Compound	Space group	Case	Theory	Remark	Result
SiGeCl₄	Pmn2₁, No. 31	+3% biaxial strain in (100), no Poisson relaxation	HSE06+D3	without LO-TO splitting	highest optical phonon frequency at Γ 611 cm-1
Ag7Au2Al2	C2/m	-	r2SCAN	-	aluminum electric field gradient (Vzz) 1.06 ×10²¹ V/m²; asymmetry parameter of the electric field gradient at Al 0.16; magnitude of the Al quadrupole coupling constant 3.74 MHz; Al NQR frequency ν_NQR (highest line) 1.12 MHz